compound  space group  case  theory  remark  result
ScMn3Au12  P4/mmm  -  r2SCAN  not the ground state  DOS near EF (about ±0.4 eV) 0.447 states/eV per atom; electron spin polarization in an energy window around EF -25.76 %; maximum site-projected spin moment 4.313 Bohr magnetons
NbCo2Cu  Fm-3m  neutral Co-on-Nb antisite (Co_Nb), 32-site supercell  LDA  -  DOS near EF (about ±0.4 eV) 0.835 states/eV per atom; electron spin polarization in an energy window around EF -14.97 %; total spin moment ms of the cell 3.448 Bohr magnetons; maximum site-projected spin moment 1.665 Bohr magnetons
PtCoRh4Al6  Amm2  -  r2SCAN  -  DOS near EF (about ±0.4 eV) 0.332 states/eV per atom
Hf2FePdCu2Al2  Pmm2  -  PBEsol  -  DOS near EF (about ±0.4 eV) 0.545 states/eV per atom; maximum site-projected spin moment 1.315 Bohr magnetons; electron spin polarization in an energy window around EF -4.61 %
Ag3AsO4  P-43n  Cd dopant on an Ag site (Cd_Ag), on 1 of 12 sublattice sites  r²SCAN+rVV10  -  DOS near EF (about ±0.4 eV) 0.049 states/eV per atom
CdSnS2  Pmmm  lattice parameters set to SnPbS2 values  r2SCAN  -  DOS near EF (about ±0.4 eV) 0.055 states/eV per atom
PdSiTe  Pca2_1  +2% equibiaxial strain in (100)  TM  doubtful: the average over energy may be far from the value at the Fermi level itself, and can even change the other way  DOS near EF (about ±0.4 eV) 0.229 states/eV per atom
Ta2TiCr3P3  Amm2  -  LDA (VWN)  -  DOS near EF (about ±0.4 eV) 0.635 states/eV per atom
Co9AgCu2  P-1  ordered, space group P-1, 67% unlike pairs  PBEsol  -  DOS near EF (about ±0.4 eV) 1.180 states/eV per atom; electron spin polarization in an energy window around EF -72.37 %; frequency of the highest optical mode at Γ in the computed cell 281.1 cm^-1; maximum site-projected spin moment 1.738 Bohr magnetons; energy relative to the ordered C2/m structure 3.203 meV atom⁻¹
Y6InBiO2  Fm-3m  -  WC  -  DOS near EF (about ±0.4 eV) 0.859 states/eV per atom
SiSn  Fmmm  neutral Li interstitial defect (Li_i), 48-site supercell  PBEsol  -  DOS near EF (about ±0.4 eV) 0.213 states/eV per atom
Nb8AlCr3Mo4  Pm-3m  lattice parameters set to Nb8Ta3AlMo4 values  r2SCAN  -  DOS near EF (about ±0.4 eV) 0.969 states/eV per atom
Mg4Ga4PN3  I4mm  -  PBEsol  -  DOS near EF (about ±0.4 eV) 0.181 states/eV per atom; frequency of the highest optical mode at Γ in the computed cell 699.5 cm^-1
AcMnTeO6  P-31c  -  LAK  doubtful: the average over energy may be far from the value at the Fermi level itself, and can even change the other way  DOS near EF (about ±0.4 eV) 0.273 states/eV per atom
Re3PtS4Te4  R3m  -  BEEF-vdW  -  DOS near EF (about ±0.4 eV) 0.422 states/eV per atom
Hf6ZrNbN8  P3m1  -  vdW-DF-C09  -  DOS near EF (about ±0.4 eV) 0.261 states/eV per atom
La2RhPdGe4  Pm  -  r2SCAN  -  DOS near EF (about ±0.4 eV) 0.449 states/eV per atom
NiIrGe2  P2_1/c  -1.5% equibiaxial strain in (001)  r2SCAN  -  DOS near EF (about ±0.4 eV) 0.304 states/eV per atom; ΔE vs. the undeformed cell 5.122 meV atom⁻¹; average in-plane stress (tensile positive) -3.798 GPa
BaSrAu2Sn  C2  -  BEEF-vdW  -  DOS near EF (about ±0.4 eV) 0.404 states/eV per atom; ΔE_mix vs. Immm Ba2Au2Sn and Immm Sr2Au2Sn 8.249 meV atom⁻¹
PdCuSe4  P2/m  -  optB88-vdW  -  DOS near EF (about ±0.4 eV) 0.445 states/eV per atom
LuPtAl  Pnma  -  r2SCAN  -  DOS near EF (about ±0.4 eV) 0.426 states/eV per atom
Cr4Co3IrC2  Cm  -  r2SCAN  doubtful  DOS near EF (about ±0.4 eV) 0.904 states/eV per atom; electron spin polarization in an energy window around EF -19.23 %; maximum site-projected spin moment 1.869 Bohr magnetons
Hf2TaS5Te  P3m1  -  LDA  -  DOS near EF (about ±0.4 eV) 0.350 states/eV per atom
Nb5Se4  I4/m  -  AM05  -  DOS near EF (about ±0.4 eV) 0.569 states/eV per atom
ScPt7  Fm-3m  Pd dopant on a Pt site (Pd_Pt) (next to 10 Pt and 2 Sc), on 1 of 28 sublattice sites  r2SCAN  -  DOS near EF (about ±0.4 eV) 0.901 states/eV per atom
A15 Ti3Ir  Pm-3n  Zn dopant on an Ir site (Zn_Ir), on 1 of 8 sublattice sites  r²SCAN+SOC  -  DOS near EF (about ±0.4 eV) 1.221 states/eV per atom
PtNi2CuAl4  P4mm  Zn dopant on an Al site (Zn_Al) (next to 6 Al and 8 Ni), on 1 of 16 sublattice sites  HSE06  -  DOS near EF (about ±0.4 eV) 0.272 states/eV per atom
Sr2AgHgBi2  P3m1  +0.75% equibiaxial strain in (0001)  r²SCAN+rVV10+SOC  -  DOS near EF (about ±0.4 eV) 0.236 states/eV per atom
Hf2Ta3NbC6  P-1  neutral interstitial C (C_i), 24-site supercell  HSE03  -  DOS near EF (about ±0.4 eV) 0.249 states/eV per atom
LaIr2O6  P-31m  -  PBEsol  -  DOS near EF (about ±0.4 eV) 0.629 states/eV per atom; electron spin polarization in an energy window around EF -13.30 %; maximum site-projected spin moment 0.796 Bohr magnetons
In3Al4P4Sb3  R3m  -  HSE06  -  DOS near EF (about ±0.4 eV) 0.060 states/eV per atom
La2Cr2C3  C2/m  neutral vacant La site (Vac_La), 28-site supercell  HSE06  -  DOS near EF (about ±0.4 eV) 0.369 states/eV per atom